hexagonal Ti$_{2}$MoAlC$_{2}$ in P6$_{3}$mc; r2SCAN; volume of the conventional unit cell 148.2 Å³; number of formula units Z 2
cubic DyMg$_{3}$ in Fm$\bar{3}$m; r2SCAN; volume of the conventional unit cell 387.5 Å³; number of atoms in the cell 16